Computed values

Calculations on KAcHfO₄ (space group I4mm) with r2SCAN yield a ΔHf of -3.32 eV/atom.
Calculations on TlLuBeS₃ (space group Cmcm) with r²SCAN shifted to the HSE06 gap yield a photon energy hν at the 1 per micron onset of direct absorption of 3.51 eV, a calculated absorption threshold measured from the band-gap energy of 0.47 eV, a photon energy hν at the 10 per micron onset of direct absorption of 3.97 eV, an optical absorption coefficient for vertical transitions at a wavelength of 589 nm of 0.00 per μm and a maximum theoretical PV efficiency for a 0.5-micrometer-thick absorber (direct absorption only) of 1.1 %.
Calculations on CaHe₂HfF₆ (space group Fm3̄m) with HSE06+BSE yield a binding energy of the lowest zero-momentum exciton of 3.614 eV, a lowest optically allowed excitonic transition energy of 7.289 eV and a BSE refractive index at 589 nm of 1.460.
With SG4, we obtain for B2 PdAl (space group Pm-3m) (-1.2% biaxial strain in the (001) plane) (remark: doubtful: the k-mesh, or the interpolation on it, may be too coarse; without LO-TO splitting) a maximum zone-center phonon frequency (no LO-TO splitting) of 249 cm^-1.
Calculations on glassy HfO₂-ZrO₂-Al₂O₃-TiO₂ (26.9 mol% ZrO₂, 10.8 mol% TiO₂ and 7.5 mol% Al₂O₃, balance HfO₂) with r²SCAN+rVV10 (remark: a learned potential made the glass) yield a Cahill-Pohl lower limit to the thermal conductivity at 300 K of 1.0 W/m-K, a κ_min (Cahill-Pohl, high-T limit) of 1.2 W/m-K, a vL of 5.48 km s⁻¹ and a transverse speed of sound of 2.82 km s⁻¹.
With r²SCAN+rVV10 with HSE06 band edges, we obtain for W(110) on MgF2(101) (rutile structure) an electron injection barrier of 3.02 eV.
Calculations on La2Mg6Ag3 (space group P-62m) with r2SCAN yield a La magnetic moment of 0.05 μ_B.
Calculations on BaLaAg₂Sb₂ (space group P3̄m1) with r²SCAN+rVV10 yield a K0 of 56 GPa.
With r2SCAN, we obtain for CuAlTiS₄ (space group Imma) (300 K) a lattice thermal conductivity along the a axis of 5.5 W/m-K, a κL along b of 4.6 W/m-K and a lattice thermal conductivity along the c axis of 4.1 W/m-K.
Calculations on La3IrAg2 (space group Cmmm) with r2SCAN yield a N(EF) of 0.83 per eV per atom.
Calculations on Im-3m Mo(110) on C2/m Ga2O3(100) with r²SCAN+rVV10 (remark: this method failed a lab check: work of separation) yield an interfacial work of separation of 1.26 J/m2.
Calculations on LiSiNO (space group Pmmn) (at the lattice parameters of LiTiNO) with HSE06 yield a calculated bandgap energy of 4.24 eV.
Calculations on wurtzite-stannite Cu₂CdSiS₄ (600 K) with r2SCAN yield a 50% thermal conductivity accumulation frequency of 35 cm^-1 and a 90% thermal conductivity accumulation frequency of 55 cm^-1.
Calculations on Mn8O10Cl3 (space group P1) with HSE06 yield a calculated minimum direct energy gap of 2.51 eV.
With HSE06 with spin–orbit coupling, we obtain for holes in Hg2Ge2AsP3 (space group C2) a maximum PF/τ at 300 K with a Seebeck coefficient of at least 100 μV/K in magnitude of 5.6 ×10¹⁰ W/(m K² s) and a maximum PF/τ at 600 K with a Seebeck coefficient of at least 100 μV/K in magnitude of 26 ×10¹⁰ W/(m K² s).
Calculations on MnFe₂O₄ (space group Pc) with r²SCAN+U yield a ΔHf of -1.69 eV/atom. As measured, MnFe2O4 (Fd-3m) has a formation enthalpy of -1229 kJ/mol (298 K).
With MACE-MPA-0 (machine-learned potential), we obtain for GeSi7C2 (space group R3m) (at 2 GPa) a lowest Γ-point phonon frequency excluding acoustic modes (imaginary reported as negative) of 66.39 cm^-1.
With PBEsol, we obtain for a slab cut parallel to the (010) plane of Ru₂PtGa₃ (approx. thickness: 13 Å, orientation: {110} (parent cubic basis), substitution: Cu for outermost Ru) an average nearest-neighbor distance of 2.588 Å, a height difference Δz between the highest and lowest atoms of 11.11 Å and a first-neighbor distance from a substitutional site to the film's host atoms of 2.586 Å.
With HSE06+BSE, we obtain for K₄H₂ClBr (space group P2/m) (at 6 GPa) a binding energy of the lowest zero-momentum exciton of 1.026 eV, a lowest optically allowed excitonic transition energy of 4.402 eV and a BSE refractive index at 589 nm of 1.847.
Calculations on Li2MoCl6 (space group R-3) with r²SCAN+U+rVV10 yield a valence-band hole effective mass within the ab plane of 2.2 mₑ and a m*h,∥c of 5.5 mₑ.
Calculations on Sc₃MgAl (space group Cmcm) with r2SCAN yield a K0 of 64 GPa.
With r2SCAN, we obtain for the (001) surface of CaZn2Al2 (space group I4/mmm) (ending in Ca over Zn and, on the other side, ending in Zn over 2 Al) an averaged surface energy E_surf of 1.24 J/m2 and an average of the principal surface stresses (mean of both faces, tension positive) of 0.4 N/m.
Calculations on SrAu₄Te (space group F4̄3m) with r2SCAN (remark: metallic, and in good metals electrons carry most of the heat) yield a ratio of bulk to shear moduli (K/G) of 4.09, a compressional wave velocity of 3.12 km s⁻¹, a S-wave velocity VS of 1.34 km s⁻¹, an average acoustic velocity of 1.51 km s⁻¹, a Debye temperature TD of 161 K and a minimal lattice thermal conductivity (k_min) of 0.41 W/m-K.
Calculations on NiSn(PO₄)₂ (space group P2₁/m) with HSE06 yield a calculated bandgap energy of 4.57 eV.
With r²SCAN+rVV10, we obtain for PdGeTe₄ (space group P2/m) a barrier height for layer gliding of 9.35 meV/Å^2 and an interlayer sliding barrier (at the harder gap if there are two) of 9.35 meV/Å^2.
With r2SCAN, we obtain for TiNiB (space group Cmcm) a N(EF) of 0.57 per eV per atom.
With r²SCAN+rVV10, we obtain for BaGe2As2 (space group P42mc) (at 600 K) an intragrain lattice thermal conductivity along a for a grain size of 100 nm of 0.67 W/m-K, a grain-interior phonon thermal conductivity parallel to b at 100 nm grain size of 0.67 W/m-K and a phonon thermal conductivity in the c direction inside one 100 nm grain of 0.64 W/m-K.
With r²SCAN+rVV10, we obtain for orthorhombic SrNbO₃(100)/δ-UO₃(110), coincidence cell 2 (remark: this method failed a lab check: work of separation) an interfacial work of separation of 2.93 J/m2.
With r²SCAN+rVV10 shifted to the HSE06 gap, we obtain for Cs3BS3 (space group P21/c) a refractive index at 589 nm at 41° to the c axis of 1.94, an index of refraction for b-polarized light (589 nm) of 1.95 and a refractive index for 589 nm light polarised at an angle of 31° to the a-axis of 2.02.
Calculations on glassy SnO₂-In₂O₃-Ga₂O₃-Al₂O₃ (14.6 mol% In₂O₃, 12.5 mol% Ga₂O₃ and 11.8 mol% Al₂O₃, balance SnO₂) with r²SCAN+rVV10 (remark: a learned potential made the glass) yield an isochoric specific heat capacity from harmonic phonons at 500 K of 0.495 J g⁻¹ K⁻¹ and an isochoric specific heat capacity from harmonic phonons at 600 K of 0.513 J g⁻¹ K⁻¹.
Calculations on glassy Al₀.₅₂B₀.₄₈O₀.₆₁N₀.₅₉ with r²SCAN+rVV10 (remark: a learned potential made the glass) yield a mass density (ρ) of 2.656 g/cm³, an elastic modulus of 138.691 GPa, an average cation coordination number of 3.693, a bond length (mean) of 1.683 Å and a formation energy E_f of -1.976 eV/atom.
Calculations on Mg₃Au₂Bi (space group P4/mmm) with r2SCAN yield a free-carrier plasma frequency of 7.69 eV, a Fermi velocity vF (rms) of 12.6 ×10⁵ m/s, an interconnect figure of merit ρλ of 10.8 ×10⁻¹⁶ Ω m², a lowest Drude plasma frequency of 6.25 eV, a largest principal plasma frequency of 8.32 eV and a ρ × λ (best axis) of 9.60 ×10⁻¹⁶ Ω m².